Crystal	Symmetry	Theory	Result
ordered SnZr0.5Ti0.5O3	Pmm2, #25	MACE-MPA-0+D3(BJ) (machine-learned potential)	cell volume 141.9 Å³; number of atoms in the cell 10
MgBeAsN3	Cc	HSE06	cell volume 241.4 Å³; number of atoms in the cell 24
NbPt	P4/nmm, #129	PET-OMAD-S (machine-learned potential)	cell volume 64.73 Å³; number of atoms in the cell 4; volume per atom 16.18 Å³
UPdSn	P63/mmc	r2SCAN	cell volume 125.4 Å³; number of atoms in the cell 6
Ti3NbGa2N2	P3m1	HISS	cell volume 102.9 Å³; number of atoms in the cell 8; volume per atom 12.87 Å³
Bi2PtIr2Te4	P-3m1	r2SCAN+rVV10	cell volume 224.6 Å³; number of atoms in the cell 9; volume per atom 24.96 Å³
alpha-WO3	P4/ncc, #130	vdW-DF3-opt1	cell volume 214.6 Å³; number of atoms in the cell 16
Zr3Ga5	Cmcm, #63	r2SCAN	cell volume (32 atoms) 567.4 Å³